Calculations on the (001) surface of Sr3Nb2O7 (space group I4/mmm) (ending in O over Sr) with r²SCAN yield a γ_surf of 0.9 J m-2.

With HSE, we obtain for C9H5N3 (space group P21/c, monoclinic) a calculated electronic band gap of 3.1 eV.